Calculated properties

Compound  Space group  Theory  Result  experiment
TiSeS  F-43m  r2SCAN+rVV10  shear modulus 30 GPa; Young's modulus 77 GPa  -
Ni6FeSb  P4/mmm, #123  r²SCAN  shear modulus 86.5 GPa; Young's modulus 226 GPa; Poisson ratio 0.30; density 9.35 g/cm³; hydrostatic bulk modulus 193 GPa; universal anisotropy index 0.24  -
SrLiSb2  Pnma, #62  r2SCAN+rVV10  shear modulus 22 GPa; Young's modulus 55 GPa  -
CaY2Ag2Al7  R-3m  r²SCAN  shear modulus 58.0 GPa; Young's modulus 141 GPa; Poisson ratio 0.22; density 4.39 g/cm³; hydrostatic bulk modulus 83.8 GPa; universal anisotropy index 0.03  -
AgPdSbO4  Imma  r²SCAN  shear modulus 27.8 GPa; Young's modulus 77.4 GPa; Poisson ratio 0.39; density 7.00 g/cm³; hydrostatic bulk modulus 115 GPa; universal anisotropy index 6.6  -
Co2Sc6Si  P-62m, #189  r²SCAN  shear modulus 25 GPa; Young's modulus 68 GPa  -
Co3U2Ge  P63/mmc, #194  r²SCAN  shear modulus 71 GPa  -
RhBa6O2  C2/m, #12  r2SCAN+rVV10  shear modulus 6.2 GPa; Young's modulus 15.7 GPa; Poisson ratio 0.26; density 4.11 g/cm³; hydrostatic bulk modulus 9.3 GPa; universal anisotropy index 2.8  -
Pd3ZrSi3  Cmcm, #63  r²SCAN  shear modulus 64.4 GPa; Young's modulus 170 GPa; Poisson ratio 0.32; density 7.79 g/cm³; hydrostatic bulk modulus 157 GPa; universal anisotropy index 0.52  -
ordered HfIn0.5Al0.5  P4/mmm, #123  r²SCAN  shear modulus 60.6 GPa; Young's modulus 154 GPa; Poisson ratio 0.27; density 10.4 g/cm³; hydrostatic bulk modulus 111 GPa; universal anisotropy index 0.59  -
GaZn2AgSe4  I-42m, #121  r2SCAN+rVV10  shear modulus 23 GPa; Young's modulus 62 GPa  -
BiRhScLi  F-43m, #216  r²SCAN  shear modulus 44 GPa; Young's modulus 115 GPa  -
VZrI6  P-31m, #162  r2SCAN+D4  shear modulus 7 GPa; Young's modulus 17 GPa  -
SnIr2Y2  Immm, #71  r2SCAN+rVV10  shear modulus 46 GPa; Young's modulus 125 GPa  -
Mn6NdGe6  P6/mmm, #191  r²SCAN  shear modulus 86 GPa  -
VNbO4  P21/c, #14  r2SCAN+U  shear modulus 102 GPa; Young's modulus 264 GPa  -
Hf2Ti2Al3  P6/mmm  r²SCAN  shear modulus 97.4 GPa; Young's modulus 231 GPa; Poisson ratio 0.19; density 7.21 g/cm³; hydrostatic bulk modulus 123 GPa; universal anisotropy index 0.02  -
Bi2CaO6  P42/mnm, #136  r²SCAN  shear modulus 58 GPa; Young's modulus 150 GPa  -
In2ScYTe4  P2/m, #10  r2SCAN+rVV10  shear modulus 23.2 GPa; Young's modulus 57.0 GPa; Poisson ratio 0.23; density 5.73 g/cm³; hydrostatic bulk modulus 34.5 GPa; universal anisotropy index 1.4  -
GaZnAu  F-43m, #216  r²SCAN  shear modulus 11.8 GPa; Young's modulus 34.0 GPa; Poisson ratio 0.44; density 10 g/cm³; hydrostatic bulk modulus 98.0 GPa; universal anisotropy index 1.2  -
Fe4MgCu3O12  Im-3, #204  r2SCAN+U  shear modulus 86.0 GPa; Young's modulus 226 GPa; Poisson ratio 0.31; density 5.37 g/cm³; hydrostatic bulk modulus 202 GPa; universal anisotropy index 0.00  -
Hf2TiRh3  Immm  r²SCAN  shear modulus 68.5 GPa; Young's modulus 184 GPa; Poisson ratio 0.34; density 11.8 g/cm³; hydrostatic bulk modulus 192 GPa; universal anisotropy index 0.56  -
FeMn2F6  P42/mnm, #136  r2SCAN+U  shear modulus 30.5 GPa; Young's modulus 83.1 GPa; Poisson ratio 0.36; density 4.01 g/cm³; hydrostatic bulk modulus 98.2 GPa; universal anisotropy index 2.3  -
Ga3Pt4Cs  P4/mmm, #123  r2SCAN+rVV10  shear modulus 31 GPa; Young's modulus 77 GPa  -
Sm2Co15Ga2  R-3m  r²SCAN  shear modulus 57.1 GPa; Young's modulus 153 GPa; Poisson ratio 0.34; density 8.87 g/cm³; hydrostatic bulk modulus 157 GPa; universal anisotropy index 0.62  -
MgSi2B2  P-3m1, #164  LDA  shear modulus 96 GPa; Young's modulus 230 GPa  -
Ga4SnS7  Pmn21  r²SCAN  shear modulus 19.8 GPa; Young's modulus 47.7 GPa; Poisson ratio 0.20; density 3.62 g/cm³; hydrostatic bulk modulus 26.5 GPa; universal anisotropy index 0.39  Ga4SnS7 (monoclinic, Pc): density 3.757 g/cm³ (calculated from X-ray cell)
AlCdSbSe  Pca21, #29  r2SCAN+rVV10  shear modulus 22 GPa; Young's modulus 58 GPa  -
Au3Ag2Ba  P6/mmm, #191  r²SCAN  shear modulus 15 GPa; Young's modulus 43 GPa  -
Ga2AgAsS2  Pnnm, #58  r²SCAN  shear modulus 23 GPa; Young's modulus 63 GPa  -
Rb2KFeF6  Fm-3m  r2SCAN+U  shear modulus 17.7 GPa; Young's modulus 46.6 GPa; Poisson ratio 0.31; density 3.61 g/cm³; hydrostatic bulk modulus 41.9 GPa; universal anisotropy index 2.4  -
YbC6  P63/mmc, #194  r²SCAN  shear modulus 117 GPa; Young's modulus 289 GPa; Poisson ratio 0.23; density 5.70 g/cm³; hydrostatic bulk modulus 129 GPa; universal anisotropy index 12  -